First-principles data

crystal, space group, theory, result
Co2Se3, P-31c, r2SCAN, total magnetic moment 0.00 μB/formula unit
Hf(SeO3)2, P21/c, r2SCAN, total magnetic moment 0.00 μB/formula unit
Cs2LaTh5O11N, Pm, HSE06, total magnetic moment 0.00 μB per formula unit
AgHg2CdInTeS4, C2221, r2SCAN+rVV10, magnetic moment 0.00 μB/formula unit